r²SCAN+rVV10 with HSE06 band edges gives a Ni2Si(001)/ScNbO4(110) stack (remark: this method failed a lab check: a barrier's change between two metals on one substrate) an electron Schottky barrier of 1.25 eV and a hole Schottky barrier of 3.89 eV.

revTPSS predicts that hP12-WB2 (space group P63/mmc) has a G_iso of 240 GPa, a Young's modulus of a randomly oriented polycrystal of 584 GPa, a ν_iso of 0.215, a single-crystal elastic constant C11 of 623 GPa, a single-crystal elastic constant C12 of 156 GPa and a single-crystal elastic constant C13 of 202 GPa.

r²SCAN+U predicts that Mn2O3 (space group C2/c) has a bulk modulus B of 160 GPa. Measurements on Mn2O3 (phase not stated) find a bulk modulus of 169.1 GPa.

r²SCAN predicts that Hf4AuZn (space group P4/mmm) has an E_f of -0.34 eV/atom.

HSE06 fit to orders gives orthorhombic Fe2GeO5 (space group Pmc21) (transition: Néel) a mean-field T_N from exchange constants fitted to magnetic orderings in HSE06 of 1114 K and a HSE06 Weiss constant from a fit to ordered spin states of -1339 K.

r²SCAN predicts that orthorhombic SrMgAuZn2 (space group Imm2) has an E_f of -0.42 eV/atom.

r²SCAN gives trigonal Ta2NbMoCN3 (space group P3m1) a modulus of rigidity (G) of 235 GPa and a Young modulus of 575 GPa.

MACE-MPA-0 (machine-learned potential) gives Cu4TeSe5 (space group I4/m) an E_f of -0.02 eV/atom.